monoclinic Ag3S2Se2Sn (#5) | r2SCAN+rVV10 | shear modulus μ 9.6 GPa | modulus of elasticity in tension 27.4 GPa | transverse contraction ratio 0.42 | mass density 5.52 g cm⁻³ | bulk modulus of elasticity 58.1 GPa | A^U 2.0
rhombohedral C3Mn2V2 (#166) | PBEsol | bulk modulus 262 GPa
trigonal CeF6NaSr (#143) | r2SCAN+U | avg. Bader vol. (Na) 8.8 Å3 | avg. Bader vol. (Sr) 15.3 Å3 | avg. Bader vol. (Ce) 16.3 Å3 | avg. Bader vol. (F) 14.1 Å3
tetragonal As4La5S (#139) | r2SCAN+rVV10 | elastic tensor component C11 131 GPa | elastic tensor component C12 67.3 GPa | elastic tensor component C13 25.1 GPa | elastic tensor component C33 175 GPa | elastic tensor component C44 31.2 GPa | elastic tensor component C66 75.2 GPa